Task: estimate the PBE+D4 result for wurtzite BP.
Answer: unit cell volume 45.56 Å³ and number of formula units Z 2